Calculated properties

Task: estimate the DFT (r2SCAN) result for the Al 2p level in AlAgSc (No. 187) (reference: aluminium, in space group 225).
Answer: binding energy from the Fermi level 71.85 eV, binding energy shift -0.85 eV, initial state part of the shift -0.90 eV and screening part of the shift 0.05 eV

Q: What does DFT (r2SCAN) give for the Co 2p level in Pt3Co (No. 221) (reference: CoTe2, in space group 164)?
A: The binding energy from the Fermi level is 778.65 eV, the binding energy shift is 0.59 eV, the initial state part of the shift is 1.08 eV and the screening part of the shift is -0.48 eV.

Task: estimate the hybrid DFT (HSE06) result for the Ru 3d5/2 level in Sn7Ru3 (No. 229).
Answer: binding energy from the Fermi level 277.28 eV

Q: What does DFT (r2SCAN) give for the N 1s level in TaTi7N8 (No. 225) (reference: TiN, in space group 225)?
A: The binding energy from the Fermi level is 397.40 eV, the binding energy shift is 0.23 eV, the initial state part of the shift is 0.17 eV and the screening part of the shift is 0.06 eV.

Q: What does DFT (r2SCAN) give for the Ru 3d level in perovskite calcium ruthenium trioxide (reference: ruthenium, in space group 194)?
A: The binding energy from the Fermi level is 280.71 eV, the binding energy shift is 0.71 eV, the initial state part of the shift is 1.26 eV and the screening part of the shift is -0.55 eV.

Task: estimate the hybrid DFT (HSE06) result for the Bi 4f7/2 level in BiLa2O2 (No. 139).
Answer: binding energy from the Fermi level 154.48 eV

Task: estimate the DFT (r2SCAN) result for the Fe 2p level in o-triiron boride (reference: LaFePO, in space group 129).
Answer: binding energy from the Fermi level 707.49 eV, binding energy shift 0.69 eV, initial state part of the shift 0.52 eV and screening part of the shift 0.17 eV

Task: estimate the DFT (r2SCAN) result for the Co 2p level in C14 Co2Nb (reference: CoTe2, in space group 164).
Answer: binding energy from the Fermi level 778.42 eV, binding energy shift 0.36 eV, initial state part of the shift 0.97 eV and screening part of the shift -0.61 eV

Task: estimate the DFT (r2SCAN) result for the Cu 2p core level of Cu2SnS3 (Cc) (reference: copper, in space group 225).
Answer: binding energy from the Fermi level 932.31 eV, binding energy shift -0.39 eV, initial state part of the shift -0.92 eV and screening part of the shift 0.53 eV